First-principles data

At the r2SCAN meta-GGA level, monoclinic magnesium thiocyanate (P2_1/c, #14) shows a density of 1.76 g/cm³, an energy above competing phases of 198 meV/atom and a cohesive energy of 4.92 eV/atom.

At the r2SCAN meta-GGA level, orthorhombic rhenium beryllium aluminum silicide (Re3BeAlSi4) (Imm2, #44) shows a volume of 12.7 Å³/atom.

According to r2SCAN meta-GGA, Sr4Ni2V2O11 (R-3m) has a largest atomic moment of 1.48 μB, a magnetisation of 0.00 T and a lead of parallel spins over the best other order of -215 meV per magnetic atom.

According to DFT (PBE), trigonal calcium cadmium nitride (Ca2Cd2N) (P-3m1, #164) has a formation energy of -0.51 eV/atom.

According to GLLB-SC, tetragonal calcium lead titanium oxide (CaPbTi2O6) (P4mm, #99) has a computed smallest direct gap of 4.428 eV.

At the r2SCAN meta-GGA level, triclinic Cs4GeSi2Te6 (P1, #1) shows a computed least direct gap of 2.20 eV.

According to DFT-LDA, trigonal AlBP2 (P3m1, #156) (uniaxial [1-100] strain of -1.5%) has a volume of 15.3 Å³/atom.

At the HSE06 hybrid DFT level, orthorhombic barium zinc antimonide (BaZn2Sb2) (Pnma, #62) shows a computed least direct gap of 0.22 eV.

At the r2SCAN+rVV10 level, IrAsS (Pmn21) shows a formation energy of -0.68 eV/atom.

According to r2SCAN meta-GGA, gamma-MoC (P-6m2) has a resistivity times mean free path, ρλ (in the basal plane) of 16.15 10⁻¹⁶ Ω m² and a resistivity times mean free path, ρλ (along c) of 20.09 10⁻¹⁶ Ω m².

According to DFT (PBEsol), hexagonal hafnium molybdenum nitride (HfMoN2) (P-6m2, #187) has a lowest optical phonon at the zone centre (negative if imaginary) of 95.37 cm⁻¹.

At the r2SCAN meta-GGA level, tetragonal BReSiW (I4_1/amd, #141) shows a volume of 11.8 Å³/atom.

At the r2SCAN+U level, Li4V3O8 (R-3m) shows a largest atomic moment of 0.81 μB, a magnetisation of 0.00 T and a lead of parallel spins over the best other order of -1 meV per magnetic atom.

At the DFT-LDA level, orthorhombic TaMo intermetallic (Cmmm, #65) shows a volume of 16.0 Å³/atom.

At the GLLB-SC level, InAl2BN4 (P-42m) (+1% uniaxial strain along [001]) shows a hole mass (harmonic mean over directions) of 0.611 m_e.

At the r2SCAN meta-GGA level, Zr5Sn3S (P63/mcm) shows a net magnetic moment of 0.00 μB/atom.